First-principles data

crystal & space group & method & remark & result \\
\hline
WC-type MoP & - & LAK & - & unit cell volume (2 atoms) 29.54 Å³; volume per atom 14.77 Å³ \\
monoclinic MnNi$_{2}$Pd & C2/m & HSE & doubtful: it relaxed to a cell whose proportions differ from the given one's by over 8% & unit cell volume (8 atoms) 107.0 Å³; volume per atom 13.37 Å³ \\